DFT results

We ran HSE06 + SOC on Au2P3 [C2/m, #12] and found that its thermoelectric power of the undoped crystal at 300 K is -15 μV/K, its thermoelectric power of the undoped crystal at 600 K is -16 μV/K and its thermoelectric power of the undoped crystal at 900 K is -14 μV/K.

We ran r2SCAN + SOC on Bi2ZnO4 [C2/m, #12] and found that its Seebeck coefficient S of the undoped material in its most conductive direction at 900 K is -654 μV/K, its 900 K undoped thermopower along the axis of second-highest σ is -361 μV/K and its Seebeck coefficient α without doping (third most conductive axis, T = 900 K) is -835 μV/K.

When Cu2HgSnS4 [Pmn2_1, #31] is calculated with HSE06 + SOC, the a-axis Seebeck coefficient α_a (undoped, T = 600 K) is -467 μV/K, the a-axis Seebeck coefficient α_a (undoped, T = 900 K) is -295 μV/K, the undoped thermopower at 600 K with ∇T along b is -441 μV/K, the undoped thermopower at 900 K with ∇T along b is -308 μV/K, the thermopower S (undoped, c direction, 600 K) is -529 μV/K and the thermopower S (undoped, c direction, 900 K) is -339 μV/K.

We ran r2SCAN + SOC on chalcopyrite MgSnSb2 (remark: The undoped crystal's own electrons and holes change the coefficient by 10 μV/K or more up to 10¹⁹ per cm³ at 900 K, and the second set's often at heavier doping and lower temperature too. Those values hang on the gap, and on giving electrons and holes the same relaxation time. r2SCAN usually makes a gap too narrow. HSE06 gives these bands a gap of 0.85 eV) and found that its a-axis Seebeck coefficient α_a (undoped, T = 600 K) is -256 μV/K, its a-axis Seebeck coefficient α_a (undoped, T = 900 K) is -146 μV/K, its thermopower S (undoped, c direction, 600 K) is -173 μV/K and its thermopower S (undoped, c direction, 900 K) is -66 μV/K.